In6 Pd3 Sr2 (P-62m) | r2SCAN | unit cell volume (11 atoms): 274.1 Å³ | volume per atom: 24.92 Å³
SrNb2Si2C (P4/mmm) | HSE06 | volume of the conventional unit cell: 106.9 Å³ | number of formula units Z: 1 | volume per atom: 17.82 Å³
Au (Fm-3m) | LDA | cell volume (4 atoms): 66.19 Å³
Al1 Ga2 In1 S6 (R3) | PET-OMat-S+D3(BJ) (machine-learned potential) | cell volume V (hexagonal axes, 30 atoms): 562.8 Å³ | volume per atom: 18.76 Å³
Pd1 S6 Ta2 (C2/m) | PBE+D3(BJ) | unit cell volume: 336.1 Å³ | number of atoms in the cell: 18
CaYPd6 (P4/mmm) | r2SCAN | unit cell volume: 274.4 Å³ | number of formula units Z: 2 | volume per atom: 17.15 Å³
Ba1 In2 Rh2 (Fddd) | r2SCAN | volume of the conventional unit cell: 992.4 Å³ | number of formula units Z: 8 | volume per atom: 24.81 Å³
Al1 O1 Sc3 (Pmmm) | r2SCAN-L | unit-cell volume (Z = 1): 85.21 Å³
Br3 Cl3 Li4 Na2 (P4mm) | r2SCAN | cell volume: 249.7 Å³ | number of formula units Z: 1
Ag4 Au4 Pb1 (I4/mmm) | MACE-MPA-0 (machine-learned potential) | conventional cell volume (Z = 2): 346.2 Å³
C10H16N2S4 (P-1) | r2SCAN+rVV10 | cell volume V: 641.3 Å³ | number of formula units Z: 2
Al3 La1 Ni2 (P6/mmm) | r2SCAN | volume of the conventional unit cell: 101.0 Å³ | number of atoms in the cell: 6